* NaTlNiCl6 (P-31c): r²SCAN+U+rVV10 μ_0M_s 0.11 T
* MgZn2-type YbRu$_2$: r2SCAN μ_0M_s 0.24 T, spin polarisation P(E$_F$) -41 %
* HgMnTe$_2$ (R3m): r²SCAN+rVV10 μ_0M_s 0.35 T, spin polarisation P(E$_F$) 69 %
* La3Y4In4 (Immm): r2SCAN μ_0M_s 0.080 T, spin polarisation P(E$_F$) 38 %